ordered TiS1.5Se0.5 in Pm, no. 6 / r2SCAN+rVV10 / volume 20.0 Å³/atom
MgHfF6 in Fm-3m, electrons / r2SCAN + spin-orbit coupling (remark: The electrons are so heavy that they may hop rather than move in bands, which the calculation assumes) / highest power factor over relaxation time (300 K) 12 ×10¹⁰ W/(m K² s) / highest power factor over relaxation time (600 K) 12 ×10¹⁰ W/(m K² s) / highest power factor over relaxation time (900 K) 11 ×10¹⁰ W/(m K² s)
Ag3ZnIn in P2_13, no. 198 / r²SCAN / mean ε2 of the transitions between bands from 800 to 2500 nm 72.6 / mean absorption of a small sphere in water from 700 to 1350 nm 2.8 μm² per μm³ / mean absorption of a small sphere in water from 400 to 700 nm 10.2 μm² per μm³
Si0.5Al0.35Sr0.15O1.413N0.175 glass / r2SCAN+rVV10 (remark: a learned potential made the glass; this method failed its lab check; its conductivities tend to be low) / Allen-Feldman thermal conductivity (600 K) 1.04 W/(m K)
VGe2 in I4/mmm, no. 139 / r²SCAN / shear modulus 115 GPa / Young's modulus 273 GPa / Poisson ratio 0.19 / density 7.50 g/cm³ / hydrostatic bulk modulus 145 GPa / universal anisotropy index 0.92
Na2BeGeSe3S in P1, +1.5% biaxial strain in the (001) plane / r²SCAN / lowest optical phonon at the zone centre (negative if imaginary) 68.66 cm⁻¹ / mean electronic relative permittivity 5.017 / long-wavelength refractive index (mean over directions) 2.240
TmPdSn in P-62m / r²SCAN / mean phonon frequency (Tm) 92 cm-1 / mean phonon frequency (Pd) 118 cm-1 / mean phonon frequency (Sn) 128 cm-1
ScNi2Si in P63/mmc / r²SCAN / bulk modulus 150 GPa
TlCdAsCl6 in P312 / r2SCAN+rVV10 / field gradient Vzz (Tl) -3.62 ×10²¹ V/m² / field gradient's asymmetry (Tl) 0.00 / field gradient Vzz (Cd) 0.97 ×10²¹ V/m² / field gradient's asymmetry (Cd) 0.00 / field gradient Vzz (As) 0.26 ×10²¹ V/m² / field gradient's asymmetry (As) 0.00
Fm-3m Pb(111) on P-3m1 SrZn2P2(0001) / r2SCAN+rVV10 with HSE06 band edges (remark: this method failed a lab check: a barrier's change between two metals on one substrate) / electron barrier 0.60 eV / hole barrier 0.85 eV
monoclinic TlGaS2 in C2/c, no. 15 / r2SCAN+rVV10 / elastic constant (C44) 4.7 GPa / elastic constant (C55) 4.8 GPa / elastic constant (C66) 34.1 GPa / elastic constant (C15) -0.1 GPa / elastic constant (C25) -0.2 GPa / elastic constant (C35) -0.6 GPa
ordered HgSe0.75S0.25 in Cm, no. 8 / rev-vdW-DF2 (remark: doubtful: the cells may differ in a second way, such as a distortion that only some of them made, so their differences needn't come from the stated change) / reflectance at 589 nm 40.01 %
Na2PdS2 in Cmc21, at 300 K / r²SCAN / median free path (heat carriers) 9.7 nm / median speed (heat carriers) 2.4 km/s / median lifetime (heat carriers) 3.7 ps
NaCl-type GdBi / r2SCAN+rVV10 / states at the Fermi level per eV per atom of its element (Gd 5d) 0.13 / states at the Fermi level per eV per atom of its element (Gd 4f) 0.022 / states at the Fermi level per eV per atom of its element (Bi 6s) 0.00 / states at the Fermi level per eV per atom of its element (Bi 6p) 0.082
Ba2IrInN in P4/mmm, no. 123 / r2SCAN+rVV10 / colour CIELAB (L*) 75 / colour CIELAB (a*) 6 / colour CIELAB (b*) 3 / colour CIELAB (C*) 7
PaHTe2 in R3m, no. 160 / r2SCAN+rVV10 shifted to the HSE06 gap / calculated onset above band gap 0.35 eV / onset of direct absorption at 10 per μm 2.06 eV / direct absorption at 589 nm 17 per μm / efficiency of an ideal solar cell 0.5 μm thick by direct absorption 19.9 %